When Sr2GeI2 (P2_1/m, #11) (temperature: 600, bands: hse06, carriers: holes, doping: 19) is calculated with AMSET without the carriers' screening of phonons (r2SCAN's bands fitted to HSE06's, with spin-orbit coupling), the mobility of holes at 600 K by AMSET is 3 cm²/(V s), the mobility of holes at 600 K by AMSET along the second-best axis is 2 cm²/(V s), the share of polar phonons in the pure crystal's scattering of holes at 600 K is 94 %, the rate at which polar phonons scatter holes in the pure crystal at 600 K is 423.6 per ps, the mobility with 10¹⁹ holes per cm³ at 600 K by AMSET is 2 cm²/(V s) and the conductivity with 10¹⁹ holes per cm³ at 600 K by AMSET is 4 S/cm.

When chalcopyrite copper aluminium disulphide is calculated with AMSET without the carriers' screening of phonons (r2SCAN's bands fitted to HSE06's, with spin-orbit coupling), the mobility of holes at 600 K by AMSET is 9 cm²/(V s), the peak power factor with holes at 600 K by AMSET is 16.6 μW/(cm K²), the Seebeck coefficient with 10¹⁹ holes per cm³ at 600 K by AMSET is 495 μV/K, the peak figure of merit with holes at 600 K for an assumed lattice is 0.56, the mobility of holes at 600 K by AMSET along the second-best axis is 8 cm²/(V s) and the rate at which polar phonons scatter holes in the pure crystal at 600 K is 129.5 per ps.

When cadmium diphosphide (CdP2) (I4_122, #98) is calculated with AMSET without the carriers' screening of phonons (r2SCAN's bands fitted to HSE06's, with spin-orbit coupling), the mobility of holes at 600 K by AMSET is 37 cm²/(V s), the peak power factor with holes at 600 K by AMSET is 24.7 μW/(cm K²), the Seebeck coefficient with 10¹⁹ holes per cm³ at 600 K by AMSET is 398 μV/K, the peak figure of merit with holes at 600 K for an assumed lattice is 0.84, the mobility of holes at 600 K by AMSET along the second-best axis is 29 cm²/(V s) and the rate at which polar phonons scatter holes in the pure crystal at 600 K is 86.6 per ps.

We ran AMSET without the carriers' screening of phonons (r2SCAN's bands fitted to HSE06's, with spin-orbit coupling) on orthorhombic silver indium disulfide and found that its mobility of holes at 600 K by AMSET is 5 cm²/(V s), its peak power factor with holes at 600 K by AMSET is 7.4 μW/(cm K²), its Seebeck coefficient with 10¹⁹ holes per cm³ at 600 K by AMSET is 468 μV/K, its peak figure of merit with holes at 600 K for an assumed lattice is 0.36, its mobility of holes at 600 K by AMSET along the second-best axis is 5 cm²/(V s) and its rate at which polar phonons scatter holes in the pure crystal at 600 K is 210.1 per ps.